When Zr2ZnAl3 (P63/mmc, hexagonal) is calculated with DFT (r2SCAN), the P(E_F) is 10 %.